| Formula | Symmetry | Theory | Mean Bader charge (Sr) [e] | Mean Bader charge (Al) [e] | Mean Bader charge (U) [e] | Mean Bader charge (O) [e] |
|---|---|---|---|---|---|---|
| Sr2AlUO6 | No. 225 | r²SCAN+U | 1.63 | 2.59 | 2.73 | -1.43 |